DFT results

With PBEsol, we obtain for zinc-blende ZnTe a compression modulus of 51 GPa. In experiments on it, the bulk modulus is 52 GPa.
With PBEsol, we obtain for Li2CaPbO4 [I-42m] a cell volume per atom of 12.3 Å^3/atom.
Calculations on monoclinic Cr2Na2SiO6 [Cm, No. 8] with PBE yield a net spin moment of 0.00 μB/atom.
With r2SCAN+rVV10, we obtain for cubic Bi2ScLi3 [Pn-3m, No. 224] a crystallographic density D_x of 5.36 g/cm³, a decomposition energy ΔE_d (compound minus competing phases) of 61 meV atom⁻¹ and an E_coh of 3.00 eV per atom.
Calculations on trigonal Ni2CuO3 [P3121, No. 152] with r2SCAN yield a maximum local moment m_max of 1.53 Bohr magnetons, a magnetization of 0.00 T and a lowest energy among non-FM spin configurations, referenced to FM of -47 meV per magnetic atom.
Calculations on a two-dimensional crystal of monoclinic SnGeSSe [P21/m, No. 11] (2 layers thick) with rev-vdW-DF2 yield a cleaving energy of 0.44 J m⁻².
Calculations on tetragonal Al8Fe4La [I4/mmm, No. 139] with r2SCAN yield a net spin moment of 0.00 μB/atom.
With LDA (VWN), we obtain for cubic RhNaRb2F6 [Fm-3m, No. 225] (remark: doubtful) a directionally averaged hole effective mass (harmonic mean) of 6.683 mₑ.
With r2SCANh, we obtain for zircon-type calcium chromate(VI) a calculated energy band gap of 3.48 eV.
With HSE06, we obtain for NaTl3Te4 [I422] a calculated energy band gap of 0.86 eV.
Calculations on orthorhombic BeNiSi [Pnma, No. 62] with r2SCAN yield a net spin moment of 0.00 μB/atom.
Calculations on monoclinic CuLiSb2S4 [P21/m, No. 11] with r2SCAN, of the electrons alone, at long wavelengths yield a linear birefringence of 0.385 and a refractive index n of 3.099.
With r2SCAN+U+rVV10, we obtain for tetragonal MnTl2Cl5 [P4/mmm, No. 123] a calculated energy band gap of 1.13 eV.
Calculations on PbGeF8 [R-3] with HSE06 yield a calculated smallest direct gap of 4.71 eV.
With PBE force theorem, we obtain for monoclinic TcMnI2Br4 [C2, No. 5] (transition: Néel) a θ_CW (magnetic force theorem) of -260 K.
Calculations on orthorhombic InNaTe [Cmcm, No. 63] with r2SCAN+rVV10 yield a calculated energy band gap of 0.10 eV.